Computed values

delta′-NbN (P63/mmc) by r2SCAN => u$_{rms}$ of Nb along c at 298 K 0.042 Å, rms thermal displacement of Nb atoms normal to the c axis at 298 K 0.043 Å, u$_{rms}$ of N along c at 298 K 0.054 Å, rms thermal displacement of N atoms normal to the c axis at 298 K 0.058 Å
rubidium zinc oxide Rb$_2$Zn$_3$O$_4$ (C2/c) by r2SCAN => r.m.s. amplitude of vibration of oxygen parallel to the a axis at 298 K 0.098 Å, root-mean-square displacement of oxygen atoms along b at 298 K 0.103 Å, u$_{rms}$ of O along c at 298 K 0.092 Å
Sc-Mg-Ga compound Sc$_2$MgGa$_2$ (P4/mbm) by r2SCAN => u$_{rms}$ of Sc along c at 298 K 0.083 Å, rms thermal displacement of Sc atoms normal to the c axis at 298 K 0.093 Å, u$_{rms}$ of Mg along c at 298 K 0.130 Å, rms thermal displacement of Mg atoms normal to the c axis at 298 K 0.086 Å, u$_{rms}$ of Ga along c at 298 K 0.093 Å, rms thermal displacement of Ga atoms normal to the c axis at 298 K 0.081 Å
Sc-Nb-Co-Bi compound ScNbCo$_2$Bi$_2$ (Pmn2$_1$) by r2SCAN => r.m.s. amplitude of vibration of scandium parallel to the a axis at 298 K 0.073 Å, root-mean-square displacement of scandium atoms along b at 298 K 0.078 Å, u$_{rms}$ of Sc along c at 298 K 0.076 Å, r.m.s. amplitude of vibration of niobium parallel to the a axis at 298 K 0.068 Å, root-mean-square displacement of niobium atoms along b at 298 K 0.064 Å, u$_{rms}$ of Nb along c at 298 K 0.064 Å
Zn$_5$Se$_4$S (R3m) by r2SCAN => u$_{rms}$ of Zn along c at 298 K 0.111 Å, rms thermal displacement of Zn atoms normal to the c axis at 298 K 0.111 Å, u$_{rms}$ of Se along c at 298 K 0.095 Å, rms thermal displacement of Se atoms normal to the c axis at 298 K 0.096 Å, u$_{rms}$ of S along c at 298 K 0.094 Å, rms thermal displacement of S atoms normal to the c axis at 298 K 0.093 Å
Ag$_2$GaBO$_4$ (I$\bar{4}$) by r2SCAN => u$_{rms}$ of O along c at 298 K 0.107 Å, rms thermal displacement of O atoms normal to the c axis at 298 K 0.094 Å
Sr$_4$GeN$_4$ (P2$_1$/c) by r2SCAN => r.m.s. amplitude of vibration of nitrogen parallel to the a axis at 298 K 0.100 Å, root-mean-square displacement of nitrogen atoms along b at 298 K 0.092 Å, u$_{rms}$ of N along c at 298 K 0.104 Å
Sr2LaRuO6 (#14) by r2SCAN => r.m.s. amplitude of vibration of ruthenium parallel to the a axis at 298 K 0.059 Å, root-mean-square displacement of ruthenium atoms along b at 298 K 0.058 Å, u$_{rms}$ of Ru along c at 298 K 0.060 Å, r.m.s. amplitude of vibration of oxygen parallel to the a axis at 298 K 0.098 Å, root-mean-square displacement of oxygen atoms along b at 298 K 0.097 Å, u$_{rms}$ of O along c at 298 K 0.101 Å